First-principles data

r2SCAN+U predicts that Mn2GeO4 (Fd-3m) has a mean free path at which the normalized cumulative κph reaches 0.5 at 300 K in r²SCAN+U BTE calculations of 65.0 nm and a 4-phonon to total scattering rate ratio τ_4ph⁻¹/τ_tot⁻¹ for heat-carrying modes (phonon BTE, r2SCAN+U, 300 K) of 5.4 %.
r2SCAN+SOC predicts that an In atom occupying a Ti lattice site (In_Ti) (7-fold site) in titanium boride Ti3B4 (C2/m) (sublattice concentration 1/15) has a density of states within about 0.4 eV of the Fermi energy of 0.336 states/eV per atom.